Calculated properties

CoNi$_5$Zn$_4$ [P4/mmm]
functional: r2SCAN meta-GGA
mean atoms-in-molecules (AIM) charge on Co: 0.19 e
mean atoms-in-molecules (AIM) charge on Ni: -0.21 e
mean atoms-in-molecules (AIM) charge on Zn: 0.22 e

CaCu$_2$In$_5$ [Immm]
functional: r2SCAN meta-GGA
mean atoms-in-molecules (AIM) charge on Ca: 1.43 e
mean atoms-in-molecules (AIM) charge on Cu: -0.52 e
mean atoms-in-molecules (AIM) charge on In: -0.08 e

CsMg(NH)(NH$_2$) [Pnma]
functional: r2SCAN meta-GGA
mean atoms-in-molecules (AIM) charge on Cs: 0.80 e
mean atoms-in-molecules (AIM) charge on Mg: 1.69 e
mean atoms-in-molecules (AIM) charge on N: -1.64 e
mean atoms-in-molecules (AIM) charge on H: 0.27 e

LaPd7As2 [I4/mmm]
functional: r2SCAN meta-GGA
mean atoms-in-molecules (AIM) charge on La: 1.50 e
mean atoms-in-molecules (AIM) charge on Pd: -0.25 e
mean atoms-in-molecules (AIM) charge on As: 0.11 e

ZrMn$_3$Ni$_{12}$ [P4/mmm]
functional: r2SCAN meta-GGA
mean atoms-in-molecules (AIM) charge on Zr: 1.56 e
mean atoms-in-molecules (AIM) charge on Mn: 0.68 e
mean atoms-in-molecules (AIM) charge on Ni: -0.30 e

C$_7$H$_{12}$N$_2$O$_6$ [P2$_1$]
functional: r2SCAN+rVV10
mean atoms-in-molecules (AIM) charge on C: 0.76 e
mean atoms-in-molecules (AIM) charge on H: 0.39 e
mean atoms-in-molecules (AIM) charge on O: -1.25 e
mean atoms-in-molecules (AIM) charge on N: -1.26 e

Ca$_2$CuP [P2$_1$/m]
functional: r2SCAN meta-GGA
mean atoms-in-molecules (AIM) charge on Ca: 1.36 e
mean atoms-in-molecules (AIM) charge on Cu: -0.96 e
mean atoms-in-molecules (AIM) charge on P: -1.75 e

AgBiO$_3$ [R$\bar{3}$]
functional: r2SCAN meta-GGA
mean atoms-in-molecules (AIM) charge on Ag: 0.78 e
mean atoms-in-molecules (AIM) charge on Bi: 2.48 e
mean atoms-in-molecules (AIM) charge on O: -1.08 e

CeFe2F8 [Cm]
functional: r2SCAN+U
mean atoms-in-molecules (AIM) charge on Ce: 2.41 e
mean atoms-in-molecules (AIM) charge on Fe: 1.88 e
mean atoms-in-molecules (AIM) charge on F: -0.77 e

BaCuAs [I4$_1$md]
functional: r2SCAN+rVV10
mean atoms-in-molecules (AIM) charge on Ba: 1.28 e
mean atoms-in-molecules (AIM) charge on Cu: -0.07 e
mean atoms-in-molecules (AIM) charge on As: -1.21 e

Ca$_2$Pd$_4$AuAs$_3$ [P$\bar{4}$m2]
functional: r2SCAN meta-GGA
mean atoms-in-molecules (AIM) charge on Ca: 1.47 e
mean atoms-in-molecules (AIM) charge on Pd: -0.39 e
mean atoms-in-molecules (AIM) charge on Au: -0.43 e
mean atoms-in-molecules (AIM) charge on As: -0.31 e

Pt2Ag5Au4 [P2/m]
functional: r2SCAN meta-GGA
mean atoms-in-molecules (AIM) charge on Pt: -0.17 e
mean atoms-in-molecules (AIM) charge on Ag: 0.20 e
mean atoms-in-molecules (AIM) charge on Au: -0.16 e